DFT-r2SCAN predicts that cubic Ti7MoN8 (titanium molybdenum nitride) (Fm-3m) has an E_above_hull of 29 meV/atom, an E_coh of 6.53 eV atom⁻¹, a DOS(E_F) of 0.40 per eV per atom, an unenhanced Sommerfeld coefficient γ of 15.2 mJ/(mol K²) and a crystallographic density D_x of 5.91 g cm⁻³.
r²SCAN+rVV10 predicts that cubic Cs2LiYbI6 (cesium lithium ytterbium iodide) (Fm-3m) has an E_above_hull of 1 meV/atom, an E_coh of 2.99 eV atom⁻¹, a DOS(E_F) of 0.67 per eV per atom, an unenhanced Sommerfeld coefficient γ of 15.7 mJ/(mol K²), a crystallographic density D_x of 4.87 g cm⁻³ and a ΔE_f with SOC of -1.575 eV atom⁻¹.